| Compound | Symmetry | Theory | Result |
|---|---|---|---|
| orthorhombic Ag3Pb3AuSb | Pmm2, #25 | DFT (PBEsol) | unit-cell volume (Z = 1) 190.5 Å³ |
| trigonal Ho2CrO2S4 | P-3m1, #164 | r²SCAN+rVV10 | unit cell volume (Z = 8) 1329 Å³ |
| rutile TiO2 | P4_2/mnm, #136 | PET-MAD-S 1.6 (machine-learned potential) | unit cell volume 62.39 Å³; number of atoms in the cell 6 |
| hexagonal BaPdSb | P-6m2, #187 | DFT (PBEsol) | cell volume V (3 atoms) 86.89 Å³; volume per atom 28.96 Å³ |
| tetragonal LaRhBC | P4/nmm, #129 | PET-OMAD-S (machine-learned potential) | conventional cell volume (8 atoms) 114.5 Å³ |
| cubic Nb3Ir4Sn4 | P-43m, #215 | r2SCAN meta-GGA | volume of the conventional unit cell (11 atoms) 238.5 Å³ |
| monoclinic Fe4Co4SiGe3 | Cm, #8 | PET-OMat-S (machine-learned potential) | unit-cell volume (48 atoms) 559.9 Å³; volume per atom 11.66 Å³ |
| tetragonal FeCo4Ge3 | P4/mmm, #123 | DFT (PBEsol) | conventional cell volume 93.53 Å³; number of atoms in the cell 8 |
| tetragonal Ag3TlGa2S6 | I-4, #82 | DFT (PBEsol) | volume of the unit cell 1068 Å³; number of atoms in the cell 48 |
| cubic Ba2IrZnSe6 | Fm-3m, #225 | r2SCAN meta-GGA | cell volume 1031 Å³; number of formula units Z 4 |
| tetragonal Pd2InAl | P4/mmm, #123 | r2SCAN meta-GGA | unit cell volume 63.32 Å³; number of formula units Z 1 |
| KZnSb | P-6m2 | r²SCAN+rVV10 | volume of the conventional unit cell 92.40 Å³; number of formula units Z 1 |